DFT results

Within HSE06, AuNiAgIn (F222) is found to have an average DOS within approximately ±0.4 eV of the Fermi level of 0.335 states/eV per atom, a largest normal-mode wavenumber at the simulation cell's Brillouin-zone center of 186.0 cm-1 and a mixing energy relative to AuAg2In and AuNi2In in the I-4m2 structure of 56.79 meV atom⁻¹.

Within r2SCAN, a neutral Pr vacancy in praseodymium iron germanide PrFeGe3 (I4mm, tetragonal) (Pr-rich) is found to have an energy of formation of 4.2 eV.

Within r2SCAN, the calcium oxide CaO2 (C2/c, monoclinic) is found to have an average vibrational frequency of the calcium atoms of 234 cm-1 and an average vibrational frequency of the oxygen atoms of 392 cm-1.

Within HSE06, In2GeF4 (I4/mmm, tetragonal) is found to have a calculated Eg^dir of 2.584 eV.